Formula & Space group & Theory & Result \\
\hline
Sr4Ir3C5 & C2/m & r2SCAN & interband ε2 (0.5 eV) 24; interband ε2 (0.75 eV) 8.1; interband ε2 (1 eV) 8.1; interband ε2 (1.25 eV) 8.0; interband ε2 (1.5 eV) 6.1; interband ε2 (2 eV) 6.4 \\
Mg₆MnCrO₈ & No. 123 & r2SCAN+U & interband ε2 (3 eV) 0.17; interband ε2 (5 eV) 0.32 \\
Sc₄NiGe₈ & No. 25 & r2SCAN & interband ε2 (3 eV) 17; interband ε2 (5 eV) 10 \\
LaAu₃Zn₄ & No. 123 & r2SCAN & interband ε2 (3 eV) 7.4; interband ε2 (5 eV) 6.1 \\
W4Mo & I4/m & r2SCAN & interband ε2 (3 eV) 22; interband ε2 (5 eV) 23 \\
YScCu₂Sn₂ & No. 156 & r2SCAN & interband ε2 (3 eV) 12; interband ε2 (5 eV) 11 \\
Pt₁₂AgSb₃ & No. 123 & r2SCAN & interband ε2 (0.5 eV) 31; interband ε2 (0.75 eV) 35; interband ε2 (1 eV) 39; interband ε2 (1.25 eV) 34; interband ε2 (1.5 eV) 33; interband ε2 (2 eV) 37 \\
V₂RhAu & No. 123 & r2SCAN & interband ε2 (0.5 eV) 63; interband ε2 (0.75 eV) 47; interband ε2 (1 eV) 44; interband ε2 (1.25 eV) 39; interband ε2 (1.5 eV) 33; interband ε2 (2 eV) 29 \\
Np₂Ir₃Zn & No. 166 & r2SCAN & interband ε2 (0.5 eV) 97; interband ε2 (0.75 eV) 57; interband ε2 (1 eV) 47; interband ε2 (1.25 eV) 40; interband ε2 (1.5 eV) 35; interband ε2 (2 eV) 25 \\
Y4GeCSb & Cmcm & r2SCAN & interband ε2 (3 eV) 12; interband ε2 (5 eV) 8.4 \\
Sr₂FeGeO₆ & No. 225 & r2SCAN+U & interband ε2 (0.5 eV) 22; interband ε2 (0.75 eV) 16; interband ε2 (1 eV) 6.1; interband ε2 (1.25 eV) 5.4; interband ε2 (1.5 eV) 3.6; interband ε2 (2 eV) 1.6 \\
Zr2Ni5Ir & Pbam & r2SCAN & interband ε2 (0.5 eV) 16; interband ε2 (0.75 eV) 11; interband ε2 (1 eV) 15; interband ε2 (1.25 eV) 28; interband ε2 (1.5 eV) 40; interband ε2 (2 eV) 43 \\